Calculated properties

- trigonal BiSe<sub>3</sub>Si in P-31m, No. 162: r²SCAN+D3(BJ) volume of the unit cell 274.8 Å³, number of formula units Z 2
- AuSb2 in Pa-3: r²SCAN volume of the unit cell 305.4 Å³, number of formula units Z 4, volume per atom 25.45 Å³
- LiGaTe2 in Pna21: r²SCAN volume of the unit cell (Z = 4) 482.6 Å³, volume per atom 30.16 Å³
- MgCd4SSe4 in R3m: PBEsol0 volume of the unit cell (hexagonal axes) 802.8 Å³, number of atoms in the cell 30
- tetragonal Au<sub>2</sub>BiPb<sub>2</sub>Sb in P-4m2, No. 115: AM05 volume of the unit cell 163.1 Å³, number of atoms in the cell 6
- tetragonal Co<sub>5</sub>MgV<sub>4</sub> in P4/mmm, No. 123: PBEsol volume of the unit cell 120.5 Å³, number of formula units Z 1
- monoclinic Al<sub>2</sub>BaNi<sub>2</sub> in C2/m, No. 12: MACE-MPA-0 (machine-learned potential) volume of the unit cell 214.2 Å³, number of formula units Z 2
- orthorhombic AsHf<sub>3</sub>Si<sub>4</sub>Te in Pmmn, No. 59: r²SCAN volume of the unit cell 340.7 Å³, number of formula units Z 2